{"formula": "baryte-type cesium permanganate", "xc": "DFT (PBEsol)", "cell volume V [Å³]": 451.5, "number of atoms in the cell": 24, "volume per atom [Å³]": 18.81}
{"formula": "Ga₂AlSb₃", "sg": "No. 119", "xc": "MACE-MPA-0 (machine-learned potential)", "unit cell volume [Å³]": 357.8, "number of formula units Z": 2}
{"formula": "ScPdAl", "sg": "P-62m", "xc": "r2SCAN meta-GGA", "unit-cell volume (9 atoms) [Å³]": 157.3}
{"formula": "CuNiSb", "sg": "No. 216", "xc": "MACE-MPA-0 (machine-learned potential)", "unit-cell volume [Å³]": 199.1, "number of atoms in the cell": 12, "volume per atom [Å³]": 16.59}
{"formula": "Ba2CuO2F", "sg": "R-3m", "xc": "r2SCAN meta-GGA", "volume of the unit cell (hexagonal axes, Z = 3) [Å³]": 387.2, "volume per atom [Å³]": 21.51}
{"formula": "ZnHfF₆", "sg": "No. 225", "xc": "r2SCAN meta-GGA", "cell volume [Å³]": 517.1, "number of formula units Z": 4, "volume per atom [Å³]": 16.16}
{"formula": "inverse Heusler Ti₂MnAl", "xc": "r2SCAN meta-GGA", "cell volume V [Å³]": 251.4, "number of atoms in the cell": 16}
{"formula": "Sr₂SnS₃", "sg": "No. 15", "xc": "PET-MAD-S 1.6 (machine-learned potential)", "unit cell volume [Å³]": 649.6, "number of formula units Z": 4}